Calculated properties

ZnAu3Y4 (space group Pmm2, no. 25), Zn_{i}^×, 32-atom supercell / GGA-PBEsol / near-Fermi-level density of states (DOS, window half-width ≈ 0.4 eV) 0.787 states/eV per atom